DFT results

crystal  space group  case  functional  result
Bi2MnSe4  Fd-3m, #227  -  r²SCAN+rVV10  bulk modulus B_0 56 GPa
Zn2GeSiP4  I-4, #82  electrons  r²SCAN with spin–orbit coupling  maximum PF/τ at 300 K 8.8 ×10¹⁰ W/(m K² s); maximum PF/τ at 600 K 31 ×10¹⁰ W/(m K² s); maximum PF/τ at 900 K 60 ×10¹⁰ W/(m K² s)
NbPtSi  Pnma, #62  V_{Si}^0, silicon chemical potential at its upper limit  r2SCAN meta-GGA  defect formation enthalpy ΔH_f 2.2 eV
CaAu2ZnGa2  P-3m1, #164  -  r2SCAN meta-GGA  reflection dip wavelength λ_dip 410 nm; R_min at the reflectivity dip 55 %